| Compound | Space group | Case | Method | Remark | Result |
|---|---|---|---|---|---|
| Ca2ScNbO6 | C2/m, no. 12 | - | r²SCAN | - | bulk modulus 168 GPa |
| Pd2Cu7Sn3 | Imm2, no. 44 | - | MACE-MPA-0 (machine-learned potential) | without LO-TO splitting | highest zone-center phonon frequency 191 cm-1 |
| Mg2Ti3C2O3 | R-3m, no. 166 | - | r²SCAN | - | shear modulus 142 GPa; Young's modulus 346 GPa |
| Ba2MgIn | Cmcm, no. 63 | - | r²SCAN | - | net magnetic moment 0.14 μB/atom |
| Mn3SBr7 | P3, no. 143 | - | r²SCAN+U+rVV10 | - | effective density of valence states at 300 K 3.3e+19 per cm³; distance to the next valence band of its spin 0.01 eV; distance to the valence top of the other spin 0.50 eV |
| YAB (YAl3(BO3)4) | - | F atom occupying an O lattice site, site 9e at 0.15 0 0.5 | r²SCAN with HSE06 band edges | further charges may be stable | transition level above valence band (+1/-1) 5.70 eV; transition level below conduction band (+1/-1) 1.67 eV |
| TiNb2Mo3(100) slab | Cmm2, no. 35 | 9.5 Å film | r²SCAN+SOC | doubtful: it includes the strain energy of another functional's geometry | surface energy 2.88 J/m2 |
| Fe4InGa | P-3m1, no. 164 | 2 + 2 superlattice | LDA | - | net magnetic moment 1.41 μB/atom |